Calculations on Ni9Ga2Ge in P4/mmm with r2SCAN meta-GGA yield a CIELAB lightness L* of 86, a CIE 1976 a* coordinate of -4, a b* value of 6 and a chroma (C*_ab) of 7. With r2SCAN meta-GGA, we obtain for YCu2Zn2 in I4/mmm, tetragonal an imaginary part of the interband dielectric function at 3 eV of 6.5 and an imaginary part of the interband dielectric function at 5 eV of 5.6. With r2SCAN+U, we obtain for FeGaF5 in C2/m, monoclinic a distance to the convex hull of 27 meV per atom and a mass per unit volume of 4.18 g/cc. Calculations on a Mg substitutional on La in BaLa2PtO5 in P4/mbm, tetragonal (at the allowed chemical potentials that minimize its formation energy) with r2SCAN with HSE06 band edges (remark: further charges may be stable) yield an E_f(q = 0, E_F = E_VBM) of 1.93 eV and an E_f(q = -1, E_F = E_VBM) of 2.50 eV. Calculations on Zn2Cr3O8 in P63mc, hexagonal with HSE06 hybrid DFT yield a formation enthalpy of -1.78 eV per atom. Calculations on TlLaP2S6 in P21/c, monoclinic with r2SCAN+U, at the ground state's structure yield a Ce(III) 5d level depth below E_C (est.) of 0.30 eV. Calculations on rhombohedral Bi (uniaxially strained by +3% along [1-100]) with HSE12s yield a lowest zone-center optical phonon frequency (negative if imaginary) of 80.42 cm⁻¹. With r2SCAN meta-GGA, we obtain for ZrI2 in P63/mmc a clamped-ion permittivity ε_∞ computed with the r2SCAN functional of 11.66. With r2SCAN+rVV10, we obtain for K3TaSe4 in Pmn21, orthorhombic a mass per unit volume of 3.39 g/cc, an energy relative to competing phases of 88 meV per atom and a cohesive energy of 3.96 eV per atom. With HISS, we obtain for Np3Te4 in I-43d, cubic a calculated bandgap energy of 0.00 eV. Calculations on PdAu6Al in Amm2, orthorhombic with r2SCAN meta-GGA yield a Pd 4d PDOS at E_F (states/eV/Pd atom) of 0.27, an Au 5d PDOS at E_F (states/eV/Au atom) of 0.092 and an Al 3p PDOS at E_F (states/eV/Al atom) of 0.45. Calculations on Hf on the K site in K2HfH6 in P-62m, hexagonal (in equilibrium with the host's decomposition products) with r2SCAN with HSE06 band edges yield a formation energy with the Fermi level at midgap of 1.95 eV. Calculations on interstitial Na in Cd5ZnO6 in C2/m with a hydrogen-like model (on r2SCAN's band mass) (remark: a hydrogen-like estimate) yield a donor CTL below the CB minimum of 0.00 eV and a min(E_T − E_V, E_C − E_T) for the deepest defect level of 0.00 eV. Calculations on a Ca substitutional on Dy in Pr6Dy9H4O15F11 in Cm, monoclinic with r2SCAN, against HSE06's band edges (remark: 4f levels left out) yield a donor CTL below the CB minimum of 2.41 eV, a min(E_T − E_V, E_C − E_T) for the deepest defect level of 2.41 eV and a defect acceptor level above the valence band edge of 2.58 eV. Calculations on a Se substitutional on As in CaAl2Si2-type BaMg2As2 with HSE06 hybrid DFT yield a charge-state transition level (+1/0) referenced to the VBM of 1.64 eV and a charge-state transition level (+1/0) under the CBM of 0.03 eV. With r2SCAN+rVV10, we obtain for C7H3F3O2 in P21/c, monoclinic a calculated minimum direct energy gap of 3.69 eV.